First-principles data

| Formula | Symmetry | Theory | Largest shear thickness coupling k2 [%] | Largest clamped film e31f [C/m²] | Largest harvesting figure [GPa] |
|---|---|---|---|---|---|
| Sr3LaMnCrO8 | Amm2 | r2SCAN+U and HSE06 | 0.4 | 0.34 | 0.69 |